Computed values

With PBEsol, we obtain for InNaSe2 in I-42d, No. 122 a unit-cell volume of 479.1 Å³, a number of formula units Z of 4 and a volume per atom of 29.95 Å³.
With PBE, we obtain for defect chalcopyrite mercury indium selenide a unit-cell volume (Z = 2) of 427.6 Å³.
Calculations on Ir2V4CN in P-3m1, No. 164 with r2SCAN yield a cell volume of 90.40 Å³, a number of formula units Z of 1 and a volume per atom of 11.30 Å³.
With r2SCAN, we obtain for Tl4Pd2SrBa in Amm2, No. 38 a volume of the conventional unit cell of 429.4 Å³, a number of formula units Z of 2 and a volume per atom of 26.84 Å³.
Calculations on Fe8Pt4NiPd in Amm2 with EAM (force field) (remark: doubtful: it relaxed to a cell whose proportions differ from the given one's by over 8%) yield a conventional cell volume (Z = 2) of 346.2 Å³.
With HSEsol, we obtain for LiAg4Sc5 in P4/mmm, No. 123 a volume of the conventional unit cell (10 atoms) of 197.5 Å³ and a volume per atom of 19.75 Å³.
Calculations on InAl2Co4Mn in Pmmm, No. 47 with PBEsol yield a unit-cell volume of 96.78 Å³ and a number of formula units Z of 1.
With r2SCAN, we obtain for TaCu2 in P63/mmc a volume of the conventional unit cell of 161.8 Å³ and a number of atoms in the cell of 12.